r²SCAN + SOC run on NbV3O10 (P-4m2), holes finished: Seebeck coefficient (1e+18 cm⁻³ doping, 600 K) = 695 μV K⁻¹, Seebeck coefficient (1e+19 cm⁻³ doping, 600 K) = 496 μV K⁻¹, Seebeck coefficient (1e+20 cm⁻³ doping, 600 K) = 301 μV K⁻¹, Seebeck coefficient (1e+21 cm⁻³ doping, 600 K) = 122 μV K⁻¹
HSE06 + SOC run on Pt-Be compound PtBe5 (F-43m), electrons finished: Seebeck coefficient (1e+18 cm⁻³ doping, 600 K) = 146 μV K⁻¹, Seebeck coefficient (1e+19 cm⁻³ doping, 600 K) = -104 μV K⁻¹, Seebeck coefficient (1e+20 cm⁻³ doping, 600 K) = -292 μV K⁻¹, Seebeck coefficient (1e+21 cm⁻³ doping, 600 K) = -131 μV K⁻¹
HSE06 + SOC run on HgC12N6H8Br2 (P-1), electrons finished: Seebeck coefficient (1e+18 cm⁻³ doping, 600 K) = -698 μV K⁻¹, Seebeck coefficient (1e+19 cm⁻³ doping, 600 K) = -500 μV K⁻¹, Seebeck coefficient (1e+20 cm⁻³ doping, 600 K) = -301 μV K⁻¹, Seebeck coefficient (1e+21 cm⁻³ doping, 600 K) = -99 μV K⁻¹
r²SCAN + SOC run on Rb4OBr2 (I4/mmm), holes (remark: The undoped crystal's own electrons and holes change the coefficient by 10 μV/K or more up to 10¹⁹ per cm³ at 900 K, and the second set's often at heavier doping and lower temperature too. Those values hang on the gap, and on giving electrons and holes the same relaxation time. r2SCAN usually makes a gap too narrow. HSE06 gives these bands a gap of 1.70 eV) finished: Seebeck coefficient (1e+18 cm⁻³ doping, 600 K) = 758 μV K⁻¹, Seebeck coefficient (1e+19 cm⁻³ doping, 600 K) = 561 μV K⁻¹, Seebeck coefficient (1e+20 cm⁻³ doping, 600 K) = 363 μV K⁻¹, Seebeck coefficient (1e+21 cm⁻³ doping, 600 K) = 165 μV K⁻¹
r²SCAN + SOC run on Sn6SiO8 (P6_3mc), holes finished: Seebeck coefficient (1e+18 cm⁻³ doping, 600 K) = 769 μV K⁻¹, Seebeck coefficient (1e+19 cm⁻³ doping, 600 K) = 570 μV K⁻¹, Seebeck coefficient (1e+20 cm⁻³ doping, 600 K) = 371 μV K⁻¹, Seebeck coefficient (1e+21 cm⁻³ doping, 600 K) = 168 μV K⁻¹
r²SCAN + SOC run on InGeSe (R-3m), electrons (remark: The undoped crystal's own electrons and holes change the coefficient by 10 μV/K or more up to 10¹⁸ per cm³ at 900 K, and the second set's often at heavier doping and lower temperature too. Those values hang on the gap, and on giving electrons and holes the same relaxation time. r2SCAN usually makes a gap too narrow. HSE06 gives these bands a gap of 0.71 eV) finished: Seebeck coefficient (1e+18 cm⁻³ doping, 600 K) = -244 μV K⁻¹, Seebeck coefficient (1e+19 cm⁻³ doping, 600 K) = -101 μV K⁻¹
r²SCAN + SOC run on BaGaF5 (P212121), holes (remark: The holes are so heavy that they may hop rather than move in bands, which the calculation assumes) finished: Seebeck coefficient (1e+18 cm⁻³ doping, 600 K) = 879 μV K⁻¹, Seebeck coefficient (1e+19 cm⁻³ doping, 600 K) = 680 μV K⁻¹, Seebeck coefficient (1e+20 cm⁻³ doping, 600 K) = 482 μV K⁻¹, Seebeck coefficient (1e+21 cm⁻³ doping, 600 K) = 284 μV K⁻¹
r²SCAN + SOC run on CdZn2O3 (Cc), holes (remark: The undoped crystal's own electrons and holes change the coefficient by 10 μV/K or more up to 10¹⁸ per cm³ at 600 K and up to 10¹⁹ at 900 K, and the second set's often at heavier doping and lower temperature too. Those values, of which some even have their sign reversed, hang on the gap, and on giving electrons and holes the same relaxation time. r2SCAN usually makes a gap too narrow. HSE06 gives these bands a gap of 1.72 eV) finished: Seebeck coefficient (1e+18 cm⁻³ doping, 600 K) = 422 μV K⁻¹, Seebeck coefficient (1e+19 cm⁻³ doping, 600 K) = 558 μV K⁻¹, Seebeck coefficient (1e+20 cm⁻³ doping, 600 K) = 366 μV K⁻¹, Seebeck coefficient (1e+21 cm⁻³ doping, 600 K) = 180 μV K⁻¹
r²SCAN + SOC run on tetragonal WSi2, electrons (remark: The undoped crystal's own electrons and holes change the coefficient by 10 μV/K or more up to 10²¹ per cm³ at 300 K, up to 10²¹ at 600 K and up to 10²¹ at 900 K, and the second set's often at heavier doping and lower temperature too. Those values hang on the overlap, and on giving electrons and holes the same relaxation time. HSE06 gives these bands no gap) finished: Seebeck coefficient (1e+18 cm⁻³ doping, 600 K) = -1 μV K⁻¹, Seebeck coefficient (1e+19 cm⁻³ doping, 600 K) = -1 μV K⁻¹, Seebeck coefficient (1e+20 cm⁻³ doping, 600 K) = -1 μV K⁻¹, Seebeck coefficient (1e+21 cm⁻³ doping, 600 K) = -4 μV K⁻¹
r²SCAN + SOC run on MgTi2O2(PO4)2 (P2_1/c), electrons (remark: The electrons are so heavy that they may hop rather than move in bands, which the calculation assumes) finished: Seebeck coefficient (1e+18 cm⁻³ doping, 600 K) = -767 μV K⁻¹, Seebeck coefficient (1e+19 cm⁻³ doping, 600 K) = -569 μV K⁻¹, Seebeck coefficient (1e+20 cm⁻³ doping, 600 K) = -371 μV K⁻¹, Seebeck coefficient (1e+21 cm⁻³ doping, 600 K) = -175 μV K⁻¹
r²SCAN + SOC run on C2H3CuN4 (P2_1/c), holes finished: Seebeck coefficient (1e+18 cm⁻³ doping, 600 K) = 761 μV K⁻¹, Seebeck coefficient (1e+19 cm⁻³ doping, 600 K) = 562 μV K⁻¹, Seebeck coefficient (1e+20 cm⁻³ doping, 600 K) = 364 μV K⁻¹, Seebeck coefficient (1e+21 cm⁻³ doping, 600 K) = 161 μV K⁻¹
r²SCAN + SOC run on K2CdP2O7 (C2/c), holes finished: Seebeck coefficient (1e+18 cm⁻³ doping, 600 K) = 757 μV K⁻¹, Seebeck coefficient (1e+19 cm⁻³ doping, 600 K) = 559 μV K⁻¹, Seebeck coefficient (1e+20 cm⁻³ doping, 600 K) = 363 μV K⁻¹, Seebeck coefficient (1e+21 cm⁻³ doping, 600 K) = 183 μV K⁻¹
HSE06 + SOC run on LiAlMo2O8 (P-1), electrons (remark: The electrons are so heavy that they may hop rather than move in bands, which the calculation assumes) finished: Seebeck coefficient (1e+18 cm⁻³ doping, 600 K) = -793 μV K⁻¹, Seebeck coefficient (1e+19 cm⁻³ doping, 600 K) = -594 μV K⁻¹, Seebeck coefficient (1e+20 cm⁻³ doping, 600 K) = -396 μV K⁻¹, Seebeck coefficient (1e+21 cm⁻³ doping, 600 K) = -199 μV K⁻¹
r²SCAN + SOC run on laurionite-type Ba(OH)Cl, holes finished: Seebeck coefficient (1e+18 cm⁻³ doping, 600 K) = 812 μV K⁻¹, Seebeck coefficient (1e+19 cm⁻³ doping, 600 K) = 614 μV K⁻¹, Seebeck coefficient (1e+20 cm⁻³ doping, 600 K) = 416 μV K⁻¹, Seebeck coefficient (1e+21 cm⁻³ doping, 600 K) = 219 μV K⁻¹
HSE06 + SOC run on KLuS2 (potassium lutetium sulfide) (R-3m), holes finished: Seebeck coefficient (1e+18 cm⁻³ doping, 600 K) = 609 μV K⁻¹, Seebeck coefficient (1e+19 cm⁻³ doping, 600 K) = 413 μV K⁻¹, Seebeck coefficient (1e+20 cm⁻³ doping, 600 K) = 230 μV K⁻¹, Seebeck coefficient (1e+21 cm⁻³ doping, 600 K) = 87 μV K⁻¹
HSE06 + SOC run on MgTa2S4 (magnesium tantalum sulfide) (Imm2), holes finished: Seebeck coefficient (1e+18 cm⁻³ doping, 600 K) = 306 μV K⁻¹, Seebeck coefficient (1e+19 cm⁻³ doping, 600 K) = 318 μV K⁻¹, Seebeck coefficient (1e+20 cm⁻³ doping, 600 K) = 151 μV K⁻¹, Seebeck coefficient (1e+21 cm⁻³ doping, 600 K) = 57 μV K⁻¹
r²SCAN + SOC run on SrAg2GeSeS3 (P1), electrons (remark: The undoped crystal's own electrons and holes change the coefficient by 10 μV/K or more up to 10¹⁸ per cm³ at 900 K, and the second set's often at heavier doping and lower temperature too. Those values hang on the gap, and on giving electrons and holes the same relaxation time. r2SCAN usually makes a gap too narrow. HSE06 gives these bands a gap of 1.25 eV) finished: Seebeck coefficient (1e+18 cm⁻³ doping, 600 K) = -455 μV K⁻¹, Seebeck coefficient (1e+19 cm⁻³ doping, 600 K) = -268 μV K⁻¹, Seebeck coefficient (1e+20 cm⁻³ doping, 600 K) = -129 μV K⁻¹, Seebeck coefficient (1e+21 cm⁻³ doping, 600 K) = -65 μV K⁻¹
HSE06 + SOC run on Ca3B2S6 (C2/c), electrons finished: Seebeck coefficient (1e+18 cm⁻³ doping, 600 K) = -714 μV K⁻¹, Seebeck coefficient (1e+19 cm⁻³ doping, 600 K) = -516 μV K⁻¹, Seebeck coefficient (1e+20 cm⁻³ doping, 600 K) = -319 μV K⁻¹, Seebeck coefficient (1e+21 cm⁻³ doping, 600 K) = -132 μV K⁻¹
r²SCAN + SOC run on GeSiSe3 (C2/m), electrons (remark: The undoped crystal's own electrons and holes change the coefficient by 10 μV/K or more up to 10¹⁸ per cm³ at 900 K, and the second set's often at heavier doping and lower temperature too. Those values hang on the gap, and on giving electrons and holes the same relaxation time. r2SCAN usually makes a gap too narrow. HSE06 gives these bands a gap of 1.55 eV) finished: Seebeck coefficient (1e+18 cm⁻³ doping, 600 K) = -518 μV K⁻¹, Seebeck coefficient (1e+19 cm⁻³ doping, 600 K) = -322 μV K⁻¹, Seebeck coefficient (1e+20 cm⁻³ doping, 600 K) = -144 μV K⁻¹, Seebeck coefficient (1e+21 cm⁻³ doping, 600 K) = -71 μV K⁻¹
r²SCAN + SOC run on Cu2MgSiTe3S (Cm), electrons finished: Seebeck coefficient (1e+18 cm⁻³ doping, 600 K) = -528 μV K⁻¹, Seebeck coefficient (1e+19 cm⁻³ doping, 600 K) = -334 μV K⁻¹, Seebeck coefficient (1e+20 cm⁻³ doping, 600 K) = -169 μV K⁻¹, Seebeck coefficient (1e+21 cm⁻³ doping, 600 K) = -90 μV K⁻¹
HSE06 + SOC run on Ca3TeSe2 (P-3m1), electrons finished: Seebeck coefficient (1e+18 cm⁻³ doping, 600 K) = -575 μV K⁻¹, Seebeck coefficient (1e+19 cm⁻³ doping, 600 K) = -377 μV K⁻¹, Seebeck coefficient (1e+20 cm⁻³ doping, 600 K) = -189 μV K⁻¹, Seebeck coefficient (1e+21 cm⁻³ doping, 600 K) = -58 μV K⁻¹
HSE06 + SOC run on B2AsP (I-42d), holes finished: Seebeck coefficient (1e+18 cm⁻³ doping, 600 K) = 580 μV K⁻¹, Seebeck coefficient (1e+19 cm⁻³ doping, 600 K) = 384 μV K⁻¹, Seebeck coefficient (1e+20 cm⁻³ doping, 600 K) = 202 μV K⁻¹, Seebeck coefficient (1e+21 cm⁻³ doping, 600 K) = 69 μV K⁻¹
r²SCAN + SOC run on AgIn2PSe2 (I-4m2), holes (remark: The undoped crystal's own electrons and holes change the coefficient by 10 μV/K or more up to 10¹⁹ per cm³ at 600 K and up to 10¹⁹ at 900 K, and the second set's often at heavier doping and lower temperature too. Those values, of which some even have their sign reversed, hang on the gap, and on giving electrons and holes the same relaxation time. r2SCAN usually makes a gap too narrow. HSE06 gives these bands a gap of 0.81 eV) finished: Seebeck coefficient (1e+18 cm⁻³ doping, 600 K) = 21 μV K⁻¹, Seebeck coefficient (1e+19 cm⁻³ doping, 600 K) = 437 μV K⁻¹, Seebeck coefficient (1e+20 cm⁻³ doping, 600 K) = 271 μV K⁻¹, Seebeck coefficient (1e+21 cm⁻³ doping, 600 K) = 126 μV K⁻¹
HSE06 + SOC run on NbSe2Br2 (P-1), electrons finished: Seebeck coefficient (1e+18 cm⁻³ doping, 600 K) = -695 μV K⁻¹, Seebeck coefficient (1e+19 cm⁻³ doping, 600 K) = -497 μV K⁻¹, Seebeck coefficient (1e+20 cm⁻³ doping, 600 K) = -301 μV K⁻¹, Seebeck coefficient (1e+21 cm⁻³ doping, 600 K) = -120 μV K⁻¹
r²SCAN + SOC run on LiCl·H2O (Cmcm), electrons finished: Seebeck coefficient (1e+18 cm⁻³ doping, 600 K) = -488 μV K⁻¹, Seebeck coefficient (1e+19 cm⁻³ doping, 600 K) = -293 μV K⁻¹, Seebeck coefficient (1e+20 cm⁻³ doping, 600 K) = -120 μV K⁻¹
r²SCAN + SOC run on Rb2SrP2O7 (C2/c), holes (remark: The holes are so heavy that they may hop rather than move in bands, which the calculation assumes) finished: Seebeck coefficient (1e+18 cm⁻³ doping, 600 K) = 794 μV K⁻¹, Seebeck coefficient (1e+19 cm⁻³ doping, 600 K) = 595 μV K⁻¹, Seebeck coefficient (1e+20 cm⁻³ doping, 600 K) = 397 μV K⁻¹, Seebeck coefficient (1e+21 cm⁻³ doping, 600 K) = 204 μV K⁻¹
r²SCAN + SOC run on LiGeBO4 (I-4), electrons finished: Seebeck coefficient (1e+18 cm⁻³ doping, 600 K) = -515 μV K⁻¹, Seebeck coefficient (1e+19 cm⁻³ doping, 600 K) = -319 μV K⁻¹, Seebeck coefficient (1e+20 cm⁻³ doping, 600 K) = -141 μV K⁻¹
HSE06 + SOC run on AgO (silver oxide) (P2_1/c), electrons finished: Seebeck coefficient (1e+18 cm⁻³ doping, 600 K) = -658 μV K⁻¹, Seebeck coefficient (1e+19 cm⁻³ doping, 600 K) = -470 μV K⁻¹, Seebeck coefficient (1e+20 cm⁻³ doping, 600 K) = -273 μV K⁻¹, Seebeck coefficient (1e+21 cm⁻³ doping, 600 K) = -97 μV K⁻¹
HSE06 + SOC run on Na-Cd-Sn compound Na2CdSn (P6_3/mmc), holes finished: Seebeck coefficient (1e+18 cm⁻³ doping, 600 K) = 6 μV K⁻¹, Seebeck coefficient (1e+19 cm⁻³ doping, 600 K) = 8 μV K⁻¹, Seebeck coefficient (1e+20 cm⁻³ doping, 600 K) = 25 μV K⁻¹, Seebeck coefficient (1e+21 cm⁻³ doping, 600 K) = 53 μV K⁻¹
r²SCAN + SOC run on Hf-Ga compound HfGa2 (I4_1/amd), electrons (remark: The undoped crystal's own electrons and holes change the coefficient by 10 μV/K or more up to 10²¹ per cm³ at 300 K, up to 10²¹ at 600 K and up to 10²¹ at 900 K, and the second set's often at heavier doping and lower temperature too. Those values, of which some even have their sign reversed, hang on the overlap, and on giving electrons and holes the same relaxation time. HSE06 gives these bands no gap) finished: Seebeck coefficient (1e+21 cm⁻³ doping, 600 K) = 9 μV K⁻¹
HSE06 + SOC run on MgBeTe2 (magnesium beryllium telluride) (I-42d), electrons finished: Seebeck coefficient (1e+18 cm⁻³ doping, 600 K) = -465 μV K⁻¹, Seebeck coefficient (1e+19 cm⁻³ doping, 600 K) = -271 μV K⁻¹, Seebeck coefficient (1e+20 cm⁻³ doping, 600 K) = -119 μV K⁻¹
HSE06 + SOC run on LaAgZnAs2 (lanthanum silver zinc arsenide) (P3m1), holes finished: Seebeck coefficient (1e+18 cm⁻³ doping, 600 K) = 455 μV K⁻¹, Seebeck coefficient (1e+19 cm⁻³ doping, 600 K) = 273 μV K⁻¹, Seebeck coefficient (1e+20 cm⁻³ doping, 600 K) = 140 μV K⁻¹, Seebeck coefficient (1e+21 cm⁻³ doping, 600 K) = 70 μV K⁻¹